Calculated properties

Within r2SCAN+U with the gap of HSE06, with independent particles, triclinic CrTi2V2O8 [P1] is found to have a film's extinction coefficient k at 193 nm of 1.12 and a film's refractive index n at 193 nm of 2.26.
tetragonal YMn2Si2 [I4/mmm] was studied in r2SCAN, with independent particles, where its film's extinction coefficient k at 193 nm equals 1.96, its film's refractive index n at 193 nm equals 2.11 and its thickness for an optical density of 3 at 193 nm equals 54 nm.
trigonal As2Te [P-3m1] was studied in r2SCAN+D4, with independent particles, where its film's extinction coefficient k at 193 nm equals 1.89 and its film's refractive index n at 193 nm equals 0.92.